Simulation summary

crystal; space group; case; theory; volume [Å³ per atom]
B₂₄Ca₁₂O₇₂ThTi₁₁; P1̄; -; r²SCAN; 10.6
platinum zinc antimonide Pt₆ZnSb; P4/mmm; -; r²SCAN; 15.6
CSiTi₃; Cmcm; -; r²SCAN; 13.5
GaWMoO6; Pc; -; r²SCAN+U; 10.9
vanadium phosphide V₄P₃; Cmcm; -; r²SCAN; 13.2
AsCu₃Se₄; I4̄2m; +1.6% axial strain in the [001] direction; PET-OMAD-S (machine-learned potential); 21.0
SrMg₄Tl₂ intermetallic; P4₂/mnm; -; r²SCAN; 26.3
CdHoMnO₆Sc; P2₁; -; r²SCAN+U; 11.2